Q: What does r2SCAN+rVV10 give for Mg<sub>2</sub>SeBr<sub>2</sub> (space group No. 166)?
A: The in-plane (ab) electron effective mass is 0.35 m0 and the electron effective mass along c is 1.6 m0.